Computed values

compound  symmetry  case  method  remark  result
Ag2Mo2O11Se2  No. 15  -  r2SCAN+SOC  -  r2SCAN gap with the coupling 1.99 eV
Fe2Si3  No. 60  -  DFT (r2SCAN)  -  electron density of states mass 2.9 m_e; effective density of conduction states at 300 K 1.3e+20 per cm³; distance to the next conduction band 0.00 eV; hole mass 0.41 m_e; hole density of states mass 0.43 m_e; effective density of valence states at 300 K 7.2e+18 per cm³
Mn4Sb3As  No. 187  -  DFT (r2SCAN)  -  sizes of spin moments (with spin-orbit coupling, Mn) 3.87 μB; sizes of spin moments (with spin-orbit coupling, Sb) 0.17 μB; sizes of spin moments (with spin-orbit coupling, As) 0.17 μB; net spin moment (with spin-orbit coupling) 14.99 μB per formula unit
Ti5N2  No. 2  neutral titanium monovacancy (V_Ti) (site 2 of 3), 28-atom cell, N-rich  hybrid DFT (HSE06)  doubtful: it includes the strain energy of another functional's geometry  formation energy 1.99 eV
C12H24HgI2O6  No. 12  -  r2SCAN+rVV10 shifted to the HSE06 gap  -  refractive index at long wavelengths 1.72; electronic permittivity 2.97; refractive index at 589 nm 1.76; birefringence at long wavelengths 0.166; birefringence at 589 nm 0.201; Abbe number 29
ordered Hf0.75Zr0.25Pt  No. 6  -  DFT (r2SCAN)  -  interband ε2 (0.5 eV) 53; interband ε2 (0.75 eV) 37; interband ε2 (1 eV) 24; interband ε2 (1.25 eV) 21; interband ε2 (1.5 eV) 19; interband ε2 (2 eV) 19
TiVCo2SnBi  P-4m2  (100) surface, no spin  DFT (r2SCAN)  may be polar  surface energy 1.85 J/m²
PbFCl-type NdSF  -  sulfur monovacancy (V_S)  r2SCAN with HSE06 band edges  further charges may be stable  unpaired electrons (charge +2) 0.00; unpaired electrons (charge +1) 1